{"compound": "ErAl₂", "space_group": "Fd3̄m", "method": "PBE", "unit cell volume (Z = 8) [Å³]": 488.9, "volume per atom [Å³]": 20.37}
{"compound": "InAl5N5Sb", "space_group": "Cm", "method": "r2SCAN", "unit cell volume [Å³]": 344.7, "number of formula units Z": 2}